- Mo0.233Mn0.767B (Cmcm), random alloy: r²SCAN mean separation between nearest-neighbor molybdenum and boron atoms 2.29 Å, mean separation between nearest-neighbor manganese and boron atoms 2.24 Å